Simulation summary

Compound	Space group	Theory	Result
NiIn2TiO6	R3, rhombohedral	r²SCAN+U	largest spin moment within a sphere 1.69 μB
YFeIn	C2/m, monoclinic	DFT (r2SCAN)	largest spin moment within a sphere 2.43 μB
YMnS3	Pnma	DFT (r2SCAN)	largest spin moment within a sphere 3.62 μB; best other order less best altermagnet -77 meV per magnetic atom
Fe2Sn(PO4)3	R-3c, rhombohedral	r²SCAN+U	largest spin moment within a sphere 3.99 μB; mean spin splitting in the top 1 eV of filled states 0.001 eV; mean spin splitting in the bottom 1 eV of empty states 0.004 eV; best other order less best altermagnet 15 meV per magnetic atom